Simulation summary

## ZrSn₂O₆ (P4₂/mnm)
r2SCAN+rVV10 results
crystallographic density D_x: 6.37 g/cm³
energy above the convex hull of competing phases: 51 meV atom⁻¹
crystal binding energy relative to isolated atoms: 5.85 eV/atom

## Sc₂Zn₃Ge (R-3m)
PBEsol results
crystallographic density D_x: 6.08 g/cm³
D(E_F): 0.69 per eV per atom

## Ca2Hg2FeO5 (C2/m)
r2SCAN+U results
crystallographic density D_x: 6.53 g/cm³
energy above the convex hull of competing phases: 34 meV atom⁻¹

## LiCo₂BO₄ (I-42m)
r2SCAN results
crystallographic density D_x: 4.40 g/cm³
energy above the convex hull of competing phases: 80 meV atom⁻¹
crystal binding energy relative to isolated atoms: 5.37 eV/atom

## TlTaS₃ (Pnma)
vdW-DF3-opt2 results
crystallographic density D_x: 6.98 g/cm³
energy above the convex hull of competing phases: -12 meV atom⁻¹

## KTeSe (I-42d)
r2SCAN results
crystallographic density D_x: 3.73 g/cm³
energy above the convex hull of competing phases: 19 meV atom⁻¹
crystal binding energy relative to isolated atoms: 2.67 eV/atom

## Pd₂Te₂I (Cmmm)
r2SCAN+rVV10 results
crystallographic density D_x: 7.82 g/cm³
crystal binding energy relative to isolated atoms: 3.29 eV/atom
D(E_F): 0.529 per eV per atom

## rubidium thiocyanate (RbSCN) (R3m)
r2SCAN results
crystallographic density D_x: 2.42 g/cm³
energy above the convex hull of competing phases: 84 meV atom⁻¹
crystal binding energy relative to isolated atoms: 4.49 eV/atom

## LaFeSi (P4/nmm)
PBE results
crystallographic density D_x: 6.12 g/cm³
energy above the convex hull of competing phases: -59 meV atom⁻¹
crystal binding energy relative to isolated atoms: 5.15 eV/atom
D(E_F): 0.95 per eV per atom

## 2H-molybdenum ditelluride (P6₃/mmc)
r2SCAN+D4 results
crystallographic density D_x: 7.51 g/cm³
energy above the convex hull of competing phases: -79 meV atom⁻¹
lab value: density = 7.7 g/cm³

## Na₄Sn₂Si₃O₁₂ (R-3c)
r2SCAN results
crystallographic density D_x: 3.88 g/cm³
energy above the convex hull of competing phases: 5 meV atom⁻¹
crystal binding energy relative to isolated atoms: 5.25 eV/atom

## CaSnN₂ (P6₃/mmc)
r2SCAN results
crystallographic density D_x: 5.93 g/cm³
energy above the convex hull of competing phases: 48 meV atom⁻¹
crystal binding energy relative to isolated atoms: 4.29 eV/atom

## BaBeSi₂O₆ (P1)
r2SCAN results
crystallographic density D_x: 4.06 g/cm³
energy above the convex hull of competing phases: 68 meV atom⁻¹
crystal binding energy relative to isolated atoms: 6.32 eV/atom

## KCaGeS₃ (Cm)
r2SCAN results
crystallographic density D_x: 2.58 g/cm³
energy above the convex hull of competing phases: 10 meV atom⁻¹
crystal binding energy relative to isolated atoms: 4.03 eV/atom

## Fe₁₇Al₁₂Si₁₁ (P4/mmm)
r2SCAN results
crystallographic density D_x: 5.90 g/cm³
energy above the convex hull of competing phases: 56 meV atom⁻¹
crystal binding energy relative to isolated atoms: 4.57 eV/atom
D(E_F): 0.12 per eV per atom

## Y₃MgRu₂ (P4/mmm)
r2SCAN results
crystallographic density D_x: 6.04 g/cm³
energy above the convex hull of competing phases: -4 meV atom⁻¹
crystal binding energy relative to isolated atoms: 4.75 eV/atom
D(E_F): 0.59 per eV per atom

## BaCo2O3(CO3) (P-3)
r2SCAN+U results
crystallographic density D_x: 4.85 g/cm³
energy above the convex hull of competing phases: 75 meV atom⁻¹

## orthorhombic CuS (Cmcm)
PBE results
crystallographic density D_x: 4.62 g/cm³
energy above the convex hull of competing phases: -25 meV atom⁻¹
crystal binding energy relative to isolated atoms: 3.49 eV/atom
D(E_F): 0.30 per eV per atom
lab value: CuS (P63/mmc): cohesive energy = 670.2 kJ/mol (298.15 K, atomisation enthalpy at 298 K); CuS (covellite, P63/mmc): density = 4.7 g/cm³

## LiMgNiSn (F-43m)
r2SCAN results
crystallographic density D_x: 5.65 g/cm³
energy above the convex hull of competing phases: -19 meV atom⁻¹
crystal binding energy relative to isolated atoms: 3.14 eV/atom
D(E_F): 0.32 per eV per atom

## BaTh₂Si₆ (P6/mmm)
r2SCAN+rVV10 results
crystallographic density D_x: 6.53 g/cm³
energy above the convex hull of competing phases: 39 meV atom⁻¹
crystal binding energy relative to isolated atoms: 5.42 eV/atom
D(E_F): 0.59 per eV per atom

## Na₅Fe₂Au₃O₁₀ (C2/m)
r2SCAN+U results
crystallographic density D_x: 6.14 g/cm³
energy above the convex hull of competing phases: 79 meV atom⁻¹

## CsMoCl₆ (R-3m)
r2SCAN results
crystallographic density D_x: 3.02 g/cm³

## RbMgSb (P4/nmm)
PBE results
crystallographic density D_x: 3.68 g/cm³
energy above the convex hull of competing phases: -105 meV atom⁻¹
crystal binding energy relative to isolated atoms: 2.24 eV/atom

## calcium bromide chloride (CaBrCl) (P2₁/c)
PBE results
crystallographic density D_x: 2.91 g/cm³
energy above the convex hull of competing phases: 33 meV atom⁻¹
crystal binding energy relative to isolated atoms: 3.80 eV/atom

## AlReCl8 (Cmcm)
r2SCAN+rVV10 results
crystallographic density D_x: 3.20 g/cm³
energy above the convex hull of competing phases: 29 meV atom⁻¹
crystal binding energy relative to isolated atoms: 3.45 eV/atom

## L10 TiGa (P4/mmm)
r2SCAN results
crystallographic density D_x: 6.33 g/cm³
energy above the convex hull of competing phases: -18 meV atom⁻¹
crystal binding energy relative to isolated atoms: 4.29 eV/atom
D(E_F): 0.61 per eV per atom

## K₂SbAs₃Te₂ (P-1)
r2SCAN+rVV10 results
crystallographic density D_x: 4.30 g/cm³
energy above the convex hull of competing phases: 26 meV atom⁻¹
crystal binding energy relative to isolated atoms: 2.87 eV/atom

## LiB₂O₂N (I-4m2)
r2SCAN results
crystallographic density D_x: 3.09 g/cm³
energy above the convex hull of competing phases: 138 meV atom⁻¹
crystal binding energy relative to isolated atoms: 6.10 eV/atom

## Mg3Ti5C2O4 (P3m1)
r2SCAN results
crystallographic density D_x: 4.35 g/cm³
crystal binding energy relative to isolated atoms: 5.92 eV/atom
D(E_F): 0.208 per eV per atom

## LiPtAs (P2₁3)
r2SCAN results
crystallographic density D_x: 8.26 g/cm³
crystal binding energy relative to isolated atoms: 3.90 eV/atom
D(E_F): 0.28 per eV per atom

## Rb₂OsTaO₆ (P6₃mc)
r2SCAN results
crystallographic density D_x: 7.31 g/cm³
crystal binding energy relative to isolated atoms: 5.55 eV/atom

## LaCu₂SbS₄ (P2₁)
PBE results
crystallographic density D_x: 4.78 g/cm³
energy above the convex hull of competing phases: 31 meV atom⁻¹
crystal binding energy relative to isolated atoms: 4.11 eV/atom